{"compound": "BaSr3Zn8Al2Sn6", "space_group": "Fmm2", "method": "PET-MAD-S 1.6 (machine-learned potential)", "volume of the conventional unit cell [Å³]": 1880, "number of formula units Z": 4}
{"compound": "Sr2GeO4", "space_group": "P21/m, monoclinic", "method": "r²SCAN", "volume of the conventional unit cell (14 atoms) [Å³]": 220.2, "volume per atom [Å³]": 15.73}
{"compound": "V4P3", "space_group": "C2/m, monoclinic", "method": "r²SCAN", "volume of the conventional unit cell [Å³]": 375.2, "number of atoms in the cell": 28}
{"compound": "Cr3Co4Si", "space_group": "I4/mmm, tetragonal", "method": "PET-OMat-S (machine-learned potential)", "volume of the conventional unit cell (16 atoms) [Å³]": 182.0}
{"compound": "PbS2", "space_group": "I4/mcm, tetragonal", "method": "LDA", "volume of the conventional unit cell [Å³]": 266.2, "number of formula units Z": 4}
{"compound": "Mg3Zn2Te5", "space_group": "I-4m2, tetragonal", "method": "PET-OMAD-S (machine-learned potential)", "volume of the conventional unit cell (20 atoms) [Å³]": 622.5}
{"compound": "B4As3P", "space_group": "Cm, monoclinic", "method": "r²SCAN", "volume of the conventional unit cell [Å³]": 210.6, "number of formula units Z": 2}
{"compound": "ST12 C", "method": "SCAN+rVV10", "volume of the conventional unit cell (12 atoms) [Å³]": 66.76}